Compound	Space group	Method	Result
AlTiLa₂Se₆	P4/mmm, tetragonal	PBEsol	unit cell volume (10 atoms) 233.7 Å³
MnInO₅B	P3c1, trigonal	r²SCAN+U	unit cell volume (48 atoms) 479.5 Å³; volume per atom 9.990 Å³